Computed values

Formula	Symmetry	Method	Resistivity times mean free path along worst axis [×10⁻¹⁶ Ω m²]
B3NiTa2	Fmmm, orthorhombic	r2SCAN meta-GGA	28.9